Al<sub>4</sub>Mn<sub>2</sub>Sc<sub>5</sub> in Pbam was studied in DFT (r2SCAN), where its nearest-neighbour Sc–Mn distance equals 2.72 Å, its nearest-neighbour Mn–Al distance equals 2.76 Å and its nearest-neighbour Sc–Al distance equals 2.95 Å.
Within DFT (r2SCAN), PtMg<sub>5</sub> in P-62m is found to have a d<sub>NN</sub>(Mg–Mg) of 2.82 Å and a nearest-neighbour Mg–Pt distance of 2.88 Å.
Within PET-OMAD-S+D3(BJ) (machine-learned potential), Bi<sub>4</sub>MgO<sub>8</sub> in P-1 (-2% (001) biaxial strain) is found to have a min. optical phonon freq. at Γ (imag. as negative) of 45.26 1/cm.
As measured, WO3 (monoclinic, P21/c) has a formation enthalpy of -842.7 kJ/mol (298 K). Within DFT (r2SCAN), h-WO<sub>3</sub> in P6<sub>3</sub>/mcm is found to have a formation energy of -2.30 eV per atom.
Within DFT-PBEsol, RhLiKRbH<sub>6</sub> in P3m1 is found to have a cell volume per atom of 14.3 Å3/atom.
Im-3m Ta(100) on Fm-3m BaTe(100) was studied in r2SCAN+rVV10, where its closest atomic contact across the interface equals 2.93 Å and its interfacial dipole equals 1.29 eV.
Arsenic incorporated on the sulfur sublattice in vysotskite (PdS) (Δμ at the growth limit of lowest defect ΔH<sub>f</sub>) was studied in r2SCAN with HSE06 band edges, where its midgap formation energy equals 0.68 eV.
Within r2SCAN+rVV10, amorphous Ge31Sb23As8Te38 (remark: a learned potential made the glass) is found to have a material density of 5.63 g/cc.